Simulation summary

rhombohedral PbCs$_{2}$SbF (space group #160) by HSE06 with spin-orbit coupling => fraction of the CBM spin texture along a single axis (HSE06) 50 %, CBM spin splitting (HSE06) 65 meV, bandgap calculated using HSE06 with SOC 0.56 eV, HSE06 spin-splitting energy ΔE at the VBM 0.000 meV, coefficient of the k-linear term in the valence-band-edge spin splitting calculated with HSE06 0.00 eV Å, linear-in-k spin-splitting parameter of the conduction band edge from HSE06 2.11 eV Å
spinel Y2CdS4 (space group Fd-3m) by DFT-r2SCAN => hole effective mass (harmonic mean over directions) 0.566 mₑ
monoclinic PuOF$_{2}$ (space group #15) by DFT-r2SCAN => calculated smallest direct gap 0.99 eV, calculated E$_{g}$ (with SOC) 0.95 eV
triclinic C$_{2}$H$_{5}$N$_{3}$NaO$_{4}$PS (space group #2) by DFT-HSE06 => calculated electronic band gap 4.93 eV